## Zr2Be2Cd in #65
r²SCAN results
EFG tensor eigenvalue Vzz for Zr: 2.53 ×10²¹ V/m²
ηQ(Zr): 0.48
magnitude of the Zr quadrupole coupling constant: 10.8 MHz
highest-frequency Zr NQR line: 3.10 MHz
EFG tensor eigenvalue Vzz for Be: -0.18 ×10²¹ V/m²
ηQ(Be): 0.06

## Sr3In4Pb in #63
r2SCAN + SOC results
remark: The undoped crystal's own electrons and holes change the coefficient by 10 μV/K or more up to 10²⁰ per cm³ at 300 K, up to 10²¹ at 600 K and up to 10²¹ at 900 K, and the second set's often at heavier doping and lower temperature too. Those values hang on the overlap, and on giving electrons and holes the same relaxation time. r2SCAN can close a real gap. HSE06 gives these bands no gap
intrinsic Seebeck coefficient at 300 K with DOS scattering: 31 uV/K
intrinsic Seebeck coefficient at 600 K with DOS scattering: 39 uV/K
intrinsic Seebeck coefficient at 900 K with DOS scattering: 39 uV/K

## orthorhombic mercuric oxide, point defect Mn_Hg, sublattice concentration 1/16
HSE results
remark: doubtful: it includes the strain energy of another functional's geometry
substitutional energy: -2.0 eV

## monolayer GaSe stacked on monolayer MoO3
r2SCAN+rVV10 results
remark: unreliable, as it has next to no gap
interlayer binding energy: 9.50 meV Å⁻²
interlayer distance: 3.08 Å
interface dipole Δ: -0.858 eV

## TiMo6 (001) surface in #69, 15.4 Å thick layer
r²SCAN results
surface energy: 3.0 J/m²

## CaSmGa2Al2 in #44
r²SCAN results
α²F-weighted log-average phonon energy from r2SCAN: 15.7 meV
clean-limit London penetration depth (r2SCAN): 58 nm
clean-limit coherence length (r2SCAN): 272 nm
relative spread of the superconducting gap Δk across the Fermi surface in r2SCAN: 21 %
r2SCAN product λ⟨ω²⟩ of EPC constant and mean square phonon frequency: 199 meV²

## Ag2HgSiSe4 in I-42m
r2SCAN + SOC results
remark: The undoped crystal's own electrons and holes change the coefficient by 10 μV/K or more up to 10¹⁹ per cm³ at 600 K and up to 10²⁰ at 900 K, and the second set's often at heavier doping and lower temperature too. Those values, of which some even have their sign reversed, hang on the gap, and on giving electrons and holes the same relaxation time. r2SCAN usually makes a gap too narrow. HSE06 gives these bands a gap of 0.94 eV
300 K thermoelectric power (TEP) without doping: -422 uV/K
600 K thermoelectric power (TEP) without doping: -200 uV/K
900 K thermoelectric power (TEP) without doping: -141 uV/K

## Sr4RhTaO8 in Cmmm, F on O's site, site 4i at 0 0.16 0
r2SCAN with HSE06 band edges results
(+1/0) charge transition level above the VBM: 2.31 eV
(+1/0) charge transition level below the CBM: 1.19 eV
(0/-1) charge transition level above the VBM: 2.42 eV
(0/-1) charge transition level below the CBM: 1.08 eV